Calculations on Cd substituting for In (next to 1 P and 3 Sb) in In2Al3P3Sb2 [R3m] (1 in 8) with r2SCAN meta-GGA (remark: doubtful: the moment doesn't fit the electron count, so bands are partly filled on this k-mesh) yield a calculated gap between filled and empty levels of 0.000 eV.
With N12-SX, we obtain for a Vac_Bi^0 center in NaFe2BiO6 [R3] (40-atom cell) a calculated gap between filled and empty levels of 0.000 eV, a net spin moment of the cell of 29 μB and a largest spin moment on one atom of 3.191 μB.
Calculations on a Vac_Si^0 center (site 2 of 5) in Ge2Si9C [Cm] (48-atom cell) with HLE16 yield a calculated gap between filled and empty levels of 0.000 eV.
With r2SCAN meta-GGA, we obtain for an As_P center in CaCo2P2 [P3221] (16.7% As) a calculated gap between filled and empty levels of 0.133 eV.
With r2SCAN meta-GGA, we obtain for a Ga_Ge center (next to 3 Si and 1 Sn) in ordered Sn0.125Ge0.25Si0.625 [Pm] (1 in 8) a calculated gap between filled and empty levels of 0.000 eV and a calculated widest gap near the Fermi level of 0.201 eV.
With HSE06+D3(BJ), we obtain for an O_i^0 center in Sb4Se3 [R-3m] (28-atom cell) a calculated gap between filled and empty levels of 0.018 eV.
With r2SCAN meta-GGA, we obtain for a Ru_Ir center in MgTaIrZn [F-43m] (1 in 8) a calculated gap between filled and empty levels of 0.000 eV.
With rVV10, we obtain for a Se_Br center (site 1 of 3) in MoBr4 (molybdenum tetrabromide) [C2/m] (1 in 24) a calculated gap between filled and empty levels of 0.000 eV.
With SOGGA11, we obtain for ordered Sn0.0625Ge0.75Si0.1875 [P3m1] a calculated gap between filled and empty levels of 0.000 eV.
Calculations on a Vac_Te^0 center (site 2 of 4) in Pb6CdTe7 [I4/mmm] (28-atom cell) with HSE06 hybrid DFT yield a calculated gap between filled and empty levels of 0.136 eV.